DFT results

- Y6AsP3S2 [No. 12]: r2SCAN absorption cross section per unit volume of a small sphere in water from 400 to 700 nm 9.1 μm²/μm³, absorption cross section per unit volume of a small sphere in water from 700 to 1350 nm 20 μm²/μm³
- SrNiGe2 [No. 166]: r2SCAN absorption cross section per unit volume of a small sphere in water from 400 to 700 nm 18 μm²/μm³, absorption cross section per unit volume of a small sphere in water from 700 to 1350 nm 8.8 μm²/μm³
- NbPd6Pt2 [No. 12]: r2SCAN absorption cross section per unit volume of a small sphere in water from 400 to 700 nm 10 μm²/μm³, absorption cross section per unit volume of a small sphere in water from 700 to 1350 nm 3.1 μm²/μm³
- BaCaMg10 [No. 47]: r2SCAN absorption cross section per unit volume of a small sphere in water from 400 to 700 nm 15 μm²/μm³, absorption cross section per unit volume of a small sphere in water from 700 to 1350 nm 3.7 μm²/μm³
- Cu3Ag [No. 12]: r2SCAN absorption cross section per unit volume of a small sphere in water from 400 to 700 nm 28 μm²/μm³, absorption cross section per unit volume of a small sphere in water from 700 to 1350 nm 1.4 μm²/μm³
- SrCu4BiP2 [P4/mmm]: r2SCAN absorption cross section per unit volume of a small sphere in water from 400 to 700 nm 17 μm²/μm³, absorption cross section per unit volume of a small sphere in water from 700 to 1350 nm 12 μm²/μm³
- tantalum triselenide [No. 11]: r2SCAN+rVV10 absorption cross section per unit volume of a small sphere in water from 400 to 700 nm 12 μm²/μm³, absorption cross section per unit volume of a small sphere in water from 700 to 1350 nm 5.4 μm²/μm³
- La3Cu9Ga2 [No. 71]: r2SCAN absorption cross section per unit volume of a small sphere in water from 400 to 700 nm 20 μm²/μm³, absorption cross section per unit volume of a small sphere in water from 700 to 1350 nm 4.3 μm²/μm³
- DyMg3 [Fm-3m]: r2SCAN absorption cross section per unit volume of a small sphere in water from 400 to 700 nm 18 μm²/μm³, absorption cross section per unit volume of a small sphere in water from 700 to 1350 nm 4.7 μm²/μm³
- Y4BiAs3 [P63/mmc]: r2SCAN+rVV10 absorption cross section per unit volume of a small sphere in water from 400 to 700 nm 12 μm²/μm³, absorption cross section per unit volume of a small sphere in water from 700 to 1350 nm 6.0 μm²/μm³
- LaTaNbIr2 [No. 119]: r2SCAN absorption cross section per unit volume of a small sphere in water from 400 to 700 nm 14 μm²/μm³, absorption cross section per unit volume of a small sphere in water from 700 to 1350 nm 5.9 μm²/μm³
- NbPd2 [No. 139]: r2SCAN absorption cross section per unit volume of a small sphere in water from 400 to 700 nm 6.7 μm²/μm³, absorption cross section per unit volume of a small sphere in water from 700 to 1350 nm 4.2 μm²/μm³
- CaScSn6 [P4/mmm]: r2SCAN absorption cross section per unit volume of a small sphere in water from 400 to 700 nm 9.9 μm²/μm³, absorption cross section per unit volume of a small sphere in water from 700 to 1350 nm 2.2 μm²/μm³
- ThPb [No. 141]: r2SCAN absorption cross section per unit volume of a small sphere in water from 400 to 700 nm 13 μm²/μm³, absorption cross section per unit volume of a small sphere in water from 700 to 1350 nm 4.9 μm²/μm³
- BaSrAuGa [No. 38]: r2SCAN absorption cross section per unit volume of a small sphere in water from 400 to 700 nm 30 μm²/μm³, absorption cross section per unit volume of a small sphere in water from 700 to 1350 nm 8.3 μm²/μm³
- HfZrNb2 [No. 35]: r2SCAN absorption cross section per unit volume of a small sphere in water from 400 to 700 nm 18 μm²/μm³, absorption cross section per unit volume of a small sphere in water from 700 to 1350 nm 3.2 μm²/μm³
- LuAsSe [No. 62]: r2SCAN absorption cross section per unit volume of a small sphere in water from 400 to 700 nm 16 μm²/μm³, absorption cross section per unit volume of a small sphere in water from 700 to 1350 nm 3.1 μm²/μm³
- CsIr2As2 [No. 139]: r2SCAN absorption cross section per unit volume of a small sphere in water from 400 to 700 nm 12 μm²/μm³, absorption cross section per unit volume of a small sphere in water from 700 to 1350 nm 5.4 μm²/μm³
- Y4PdZn2Al [R-3m]: r2SCAN absorption cross section per unit volume of a small sphere in water from 400 to 700 nm 17 μm²/μm³, absorption cross section per unit volume of a small sphere in water from 700 to 1350 nm 7.7 μm²/μm³
- Ca2Pt3Ga4Ge [No. 115]: r2SCAN absorption cross section per unit volume of a small sphere in water from 400 to 700 nm 23 μm²/μm³, absorption cross section per unit volume of a small sphere in water from 700 to 1350 nm 4.3 μm²/μm³
- YPtGe2 [No. 63]: r2SCAN absorption cross section per unit volume of a small sphere in water from 400 to 700 nm 16 μm²/μm³, absorption cross section per unit volume of a small sphere in water from 700 to 1350 nm 6.2 μm²/μm³
- Ca2Rh4PtSb3 [No. 115]: r2SCAN absorption cross section per unit volume of a small sphere in water from 400 to 700 nm 22 μm²/μm³, absorption cross section per unit volume of a small sphere in water from 700 to 1350 nm 6.1 μm²/μm³
- Ti2MoRh [No. 123]: r2SCAN absorption cross section per unit volume of a small sphere in water from 400 to 700 nm 12 μm²/μm³, absorption cross section per unit volume of a small sphere in water from 700 to 1350 nm 3.6 μm²/μm³
- PtCu5Au2 [No. 139]: r2SCAN absorption cross section per unit volume of a small sphere in water from 400 to 700 nm 22 μm²/μm³, absorption cross section per unit volume of a small sphere in water from 700 to 1350 nm 3.9 μm²/μm³
- SrLaCo2Si2 [P4mm]: r2SCAN absorption cross section per unit volume of a small sphere in water from 400 to 700 nm 22 μm²/μm³, absorption cross section per unit volume of a small sphere in water from 700 to 1350 nm 6.9 μm²/μm³
- YZrZn [No. 63]: r2SCAN absorption cross section per unit volume of a small sphere in water from 400 to 700 nm 14 μm²/μm³, absorption cross section per unit volume of a small sphere in water from 700 to 1350 nm 5.4 μm²/μm³
- LaSc2Au4Zn [No. 166]: r2SCAN absorption cross section per unit volume of a small sphere in water from 400 to 700 nm 26 μm²/μm³, absorption cross section per unit volume of a small sphere in water from 700 to 1350 nm 4.5 μm²/μm³
- Sc8AsP3Te4 [No. 166]: r2SCAN absorption cross section per unit volume of a small sphere in water from 400 to 700 nm 12 μm²/μm³, absorption cross section per unit volume of a small sphere in water from 700 to 1350 nm 9.4 μm²/μm³
- VRhIrPt [No. 47]: r2SCAN absorption cross section per unit volume of a small sphere in water from 400 to 700 nm 6.3 μm²/μm³, absorption cross section per unit volume of a small sphere in water from 700 to 1350 nm 2.7 μm²/μm³
- La3Pd4Ge2 [No. 12]: r2SCAN absorption cross section per unit volume of a small sphere in water from 400 to 700 nm 21 μm²/μm³, absorption cross section per unit volume of a small sphere in water from 700 to 1350 nm 5.7 μm²/μm³
- Ti4GaN2 [No. 63]: r2SCAN absorption cross section per unit volume of a small sphere in water from 400 to 700 nm 15 μm²/μm³, absorption cross section per unit volume of a small sphere in water from 700 to 1350 nm 5.6 μm²/μm³
- Hf2SnSb3 [No. 115]: r2SCAN absorption cross section per unit volume of a small sphere in water from 400 to 700 nm 9.3 μm²/μm³, absorption cross section per unit volume of a small sphere in water from 700 to 1350 nm 4.7 μm²/μm³